Calculated properties

CoRh$_2$Pt (space group I-4m2), on the lattice of RuRh2Pt by MS0 → near-Fermi-level density of states (DOS, window half-width ≈ 0.2 eV) 1.255 states/eV per atom, mean Fermi speed 3.006 10⁵ m/s, spin polarisation in the vicinity of the Fermi level -37.38 %, largest local spin magnetic moment μ$_{spin}$ 2.228 μB
Cs$_2$MnCl$_2$F$_2$ (space group I4/mmm) by HSE06 hybrid DFT → magnitude of the largest Mn magnetic moment within atomic spheres 4.42 μB
SrAuSbSe3 (space group P21/m) by r²SCAN+rVV10 → N(E$_F$) including spin-orbit coupling 0.07 per eV per atom
ZnGe(PO4)2 (space group C2/m), holes by HSE06 with spin–orbit coupling → 600 K Seebeck coefficient when doped to 1e+18 carriers per cubic centimeter 659 uV/K, 600 K Seebeck coefficient when doped to 1e+19 carriers per cubic centimeter 461 uV/K, 600 K Seebeck coefficient when doped to 1e+20 carriers per cubic centimeter 267 uV/K, 600 K Seebeck coefficient when doped to 1e+21 carriers per cubic centimeter 107 uV/K
Y2NiIr2 (space group Immm), 193Ir Mössbauer spectrum by r2SCAN meta-GGA → isomer shift (IS) at the Ir site relative to Ir metal 1.83 mm/s
YRuGa$_3$ (space group Pm-3m) by r2SCAN meta-GGA → atomic volume 17.4 A^3/atom
a-Nb$_2$O$_5$, substitutional chlorine on the oxygen site (Cl$_\text{O}$), mean over sites by HSE06 hybrid DFT (remark: this method failed its lab check; a learned potential made the glass) → (1+/0) CTL above the VBM 3.73 eV, (1+/0) CTL below the CBM 0.58 eV, (0/1−) CTL above the VBM 3.80 eV, (0/1−) CTL below the CBM 0.52 eV, (1+/1−) CTL above the VBM 3.76 eV, (1+/1−) CTL below the CBM 0.55 eV
TaVNiPt (space group Pmmm) by r2SCAN meta-GGA → formation energy -0.44 eV atom⁻¹
Fm-3m NaBr(100) on Cmcm BaZnOS(010) by r²SCAN+rVV10 with HSE06 band edges → valence-band edge of NaBr above that of BaZnOS -1.30 eV, conduction-band edge of NaBr above that of BaZnOS 0.660 eV
Bi$_2$CoSnO$_6$ (space group P2$_1$/c) by r²SCAN+U → Sn 5s orbital occupancy per atom 0.6, mean energy of the filled tin 5s states measured from the valence band edge -7.02 eV, Sn 5p orbital occupancy per atom 0.9, mean energy of the filled tin 5p states measured from the valence band edge -4.64 eV, O 2p orbital occupancy per atom 5.1, mean energy of the filled oxygen 2p states measured from the valence band edge -2.92 eV
CaHgCdF$_6$ (space group P4$_2$nm) by HSE06 hybrid DFT → calculated E$_{gap}$ 4.47 eV
LaMg$_8$Zn$_4$ (space group I4/mmm) by r2SCAN meta-GGA → resistivity ρ at 300 K 14.0 μΩ cm
K2ThBr8 (space group C2/m) by r²SCAN+rVV10 → m$_h$* along b 0.78 m_e, m$_h$* (10° from c) 3.6 m_e, hole effective mass at 10° from the a* axis 14 m_e
Nb3Si (space group I-4) by r2SCAN meta-GGA → formation energy -0.45 eV atom⁻¹
Ba12Pd6Ag (space group Im-3) by r2SCAN meta-GGA → number of electrons outside the atoms per formula unit 0.82
Nb$_3$PtO$_8$ (space group Cm) by r2SCAN meta-GGA → mean bond length between the Pt site and its 6 nearest neighbours 2.304 Å
P63/mmc Mg(10-11) on C2/m Ga2O3(100) by r²SCAN+rVV10 (remark: this method failed a lab check: work of separation) → W$_{sep}$ 1.35 J m-2
ErAgP2Se6 (space group P-31c) by r²SCAN+rVV10 → m$_e$* 1.40 m_e
WFe$_2$ (space group Fd-3m) by HSE06 hybrid DFT → lowest ω$_{opt}$(Γ) (< 0 if imaginary) 140.0 cm^-1
BaMgAsF (space group P4/nmm), substitutional oxygen on the arsenic site (O$_\text{As}$) by r²SCAN with HSE06 band edges → emission linewidth at 300 K for hole capture by the 0 charge state 0.42 eV
rhombohedral B$_6$As(10-11)/cubic C(110) interface by r²SCAN+rVV10 with HSE06 band edges → valence-band edge of B$_6$As above that of C -0.724 eV, conduction-band edge of B$_6$As above that of C -2.64 eV
GeC (space group R3m) by r2SCAN meta-GGA → m$_e$* 0.37 m_e
C$_{34}$H$_{24}$F$_6$MnN$_4$O$_8$ (space group P-1) by r²SCAN+rVV10 → N 2p orbital occupancy per atom 3.2, mean energy of the filled nitrogen 2p states measured from the valence band edge -5.22 eV, H 1s orbital occupancy per atom 0.6, mean energy of the filled hydrogen 1s states measured from the valence band edge -7.50 eV, Mn 3d orbital occupancy per atom 5.2, mean energy of the filled manganese 3d states measured from the valence band edge -1.90 eV
Rb$_6$ICl$_5$ (space group C2/m) by r²SCAN+rVV10 → formation energy -2.17 eV atom⁻¹